tetragonal Sc2RuFeO6 (space group P4/mmm, no. 123)
functional: PBEsol
remark: doubtful
unit cell volume (10 atoms): 105.2 Å³

Al2Re (space group P-3m1)
functional: PBEsol
unit cell volume (3 atoms): 42.85 Å³
volume per atom: 14.28 Å³

ZrSi2N4 (space group P21/m)
functional: PBEsol
unit cell volume: 173.3 Å³
number of atoms in the cell: 14

MnFeSiO4 (space group Imma)
functional: r2SCAN+U
unit cell volume (Z = 4): 287.0 Å³

FrRb3TeSe (space group I212121)
functional: r2SCAN
unit cell volume: 1210 Å³
number of atoms in the cell: 24

trigonal Ba2Ti6O (space group P-3m1, no. 164)
functional: PBEsol
unit cell volume (9 atoms): 189.8 Å³

Ga3PAs2 (space group Immm)
functional: LDA
unit cell volume (12 atoms): 211.2 Å³
volume per atom: 17.60 Å³

Ni2B (space group Fm-3m)
functional: r2SCAN
unit cell volume (12 atoms): 111.7 Å³